First-principles data

Calculations on In3Te2 (space group R-3m) with r2SCAN+rVV10 yield a states at Fermi level with spin-orbit coupling of 0.33 per eV per atom.